ThBi2 (#129) by r2SCAN+rVV10 -> absorption cross section per particle volume (C_abs/V) for a small sphere immersed in water, 400 to 700 nm 12 μm²/μm³, absorption cross section per particle volume (C_abs/V) for a small sphere immersed in water, 700 to 1350 nm 7.4 μm²/μm³